Computed values

Within r²SCAN, MgAs2O4 (P42/mbc) (at 600 K) is found to have a median speed (heat carriers along the best direction) of 2.6 km/s and a median lifetime (heat carriers along the best direction) of 5.4 ps.